DFT results

Task: estimate the PBEsol result for Sc3Mn2Pd in P4/mmm, No. 123.
Answer: enthalpy of formation -0.2 eV/atom

Q: What does RPA@r²SCAN give for TiCu2 in P6/mmm, No. 191?
A: The enthalpy of formation is -0.1 eV/atom.

Q: What does HSE06 give for Sr2WO5 in Pnma?
A: The enthalpy of formation is -2.7 eV/atom.

Q: What does r2SCAN give for Tm2AgIn in P4/mmm, No. 123?
A: The enthalpy of formation is -0.5 eV/atom.

Q: What does r2SCAN give for silicon(IV) oxide (SiO2) in P1, No. 1?
A: The enthalpy of formation is -3.0 eV/atom.
Measurements on SiO2 (low quartz (α-quartz), P3121) find a formation enthalpy of -910.9 kJ/mol (298 K).

Task: estimate the WC result for RhSnPb in Cmce (1 + 1 superlattice) (remark: doubtful: it includes the strain energy of another functional's geometry).
Answer: enthalpy of formation -0.2 eV/atom

Q: What does HSE06 give for TaPd2 in Immm, No. 71?
A: The enthalpy of formation is -0.6 eV/atom.

Task: estimate the r²SCAN+rVV10 result for Tl5S2I in I4/mcm.
Answer: enthalpy of formation -0.5 eV/atom